Simulation summary

orthorhombic Bi₂In₂PdAg [F222] / PBEsol+DMFT / γ 5.766 mJ/(mol K²)
Sr<sub>2</sub>AgAs<sub>2</sub> [C2/m] / r2SCAN+rVV10 / ΔE<sub>hull</sub> 87 meV atom⁻¹ / atomisation energy per atom 3.62 eV per atom / total density of states (TDOS) at E<sub>F</sub> 0.015 per eV per atom / γ<sub>band</sub> 0.15 mJ/(mol K²) / theoretical density 5.44 g/cc
Hf<sub>2</sub>Nb<sub>4</sub>CN<sub>5</sub> [P3m1] / PBEsol+DMFT / γ 11.80 mJ/(mol K²)
double perovskite La<sub>2</sub>CoFeO<sub>6</sub> [R-3] / r2SCAN+U / S<sub>vib</sub>(50 K) 14 J/(mol K) / S<sub>vib</sub>(100 K) 53 J/(mol K) / S<sub>vib</sub>(200 K) 138 J/(mol K) / S<sub>vib</sub>(298 K) 211 J/(mol K) / S<sub>vib</sub>(600 K) 364 J/(mol K) / S<sub>vib</sub>(1000 K) 487 J/(mol K)
TmAgTe2 [P-421m] / r2SCAN+rVV10 / S<sub>vib</sub>(50 K) 39.2 J/(mol K) / S<sub>vib</sub>(100 K) 89.2 J/(mol K) / S<sub>vib</sub>(200 K) 152.0 J/(mol K) / S<sub>vib</sub>(298 K) 190.8 J/(mol K) / S<sub>vib</sub>(600 K) 259.6 J/(mol K) / S<sub>vib</sub>(1000 K) 310.4 J/(mol K)
Mn<sub>2</sub>TaSe<sub>4</sub> [P-1] / DFT-r2SCAN / ΔE<sub>hull</sub> 110 meV atom⁻¹ / atomisation energy per atom 4.33 eV per atom / total density of states (TDOS) at E<sub>F</sub> 0.06 per eV per atom / γ<sub>band</sub> 0.98 mJ/(mol K²) / theoretical density 6.79 g/cc / E<sub>form</sub> (SOC) -0.828 eV per atom
Mg<sub>14</sub>NiSn [Amm2] / DFT-r2SCAN / ΔE<sub>hull</sub> 83 meV atom⁻¹ / atomisation energy per atom 1.98 eV per atom / total density of states (TDOS) at E<sub>F</sub> 0.35 per eV per atom / γ<sub>band</sub> 13.4 mJ/(mol K²) / theoretical density 2.53 g/cc / E<sub>form</sub> (SOC) 0.011 eV per atom
CoPdSi [F-43m] / DFT-r2SCAN / softest optical mode frequency at q = 0 (negative if unstable) 245.0 cm⁻¹ / mean linear expansion coefficient α at room temperature 8.145 ppm/K / macroscopic Grüneisen parameter at room temperature 1.705 / Cp (300 K) 68.10 J/(mol K) / 298.15 K entropy 78.03 J/(mol K)
ordered ZrTiGe<sub>0.5</sub>Si<sub>0.5</sub> [P4mm] / PBEsol+DMFT / γ 8.022 mJ/(mol K²)
BaPtSn<sub>3</sub> [I4mm] / DFT-r2SCAN / ΔE<sub>hull</sub> 0.0 meV atom⁻¹ / atomisation energy per atom 4.23 eV per atom / total density of states (TDOS) at E<sub>F</sub> 0.34 per eV per atom / γ<sub>band</sub> 4.00 mJ/(mol K²) / theoretical density 8.42 g/cc / E<sub>form</sub> (SOC) -0.723 eV per atom
monoclinic UCl₃·6H₂O [P2/c] / r2SCAN+rVV10 / molar heat capacity at constant volume at 50 K 79 J/(mol K) / molar heat capacity at constant volume at 100 K 158 J/(mol K) / molar heat capacity at constant volume at 200 K 260 J/(mol K) / molar heat capacity at constant volume at 298 K 317 J/(mol K) / molar heat capacity at constant volume at 600 K 389 J/(mol K) / molar heat capacity at constant volume at 1000 K 438 J/(mol K)
Ge [Cmcm] / PET-OMAD-S (machine-learned potential) / softest optical mode frequency at q = 0 (negative if unstable) 29.34 cm⁻¹ / mean linear expansion coefficient α at room temperature 9.134 ppm/K / macroscopic Grüneisen parameter at room temperature 0.936 / Cp (300 K) 23.45 J/(mol K) / 298.15 K entropy 34.75 J/(mol K) [lab value: Ge (Fd-3m): linear thermal expansion coefficient = 6.1 10⁻⁶/K (273 to 373 K), Grüneisen parameter = 0.77 (298 K, heat capacity taken from Debye model, expansion and bulk modulus); Ge (cubic, Fd-3m): standard entropy = 31.09 J/(mol K) (298.15 K); Ge (diamond, Fd-3m): heat capacity = 23.222 J/(mol K)]
CaRhGe<sub>2</sub> [Cmcm] / DFT-r2SCAN / ΔE<sub>hull</sub> 62 meV atom⁻¹ / atomisation energy per atom 4.51 eV per atom / total density of states (TDOS) at E<sub>F</sub> 0.42 per eV per atom / γ<sub>band</sub> 4.00 mJ/(mol K²) / theoretical density 6.05 g/cc
Mo2Au [I4/mmm] / PBEsol+DMFT / γ 5.835 mJ/(mol K²)
Mg<sub>3</sub>Zr<sub>2</sub>In<sub>3</sub> [Pmmm] / DFT-r2SCAN / ΔE<sub>hull</sub> 9 meV atom⁻¹ / atomisation energy per atom 3.29 eV per atom / total density of states (TDOS) at E<sub>F</sub> 0.37 per eV per atom / γ<sub>band</sub> 6.88 mJ/(mol K²) / theoretical density 5.82 g/cc
orthorhombic Mn2B [Fddd] / r2SCAN+DMFT at 600 K with a fixed double counting / magnetic-ion contribution to the states at the poorer edge of the DMFT gap (0 if there is no gap or a wide band sets it) 0.00 % / electronic heat capacity coefficient by DMFT 8.19 mJ/(mol K²) [lab value: Mn2B (phase not stated): Sommerfeld coefficient = 13.761 mJ/(mol K²)]